First-principles data

PBE predicts that Ti$_{2}$CN in P4/mmm has a unit-cell volume (4 atoms) of 39.51 Å³ and a volume per atom of 9.877 Å³.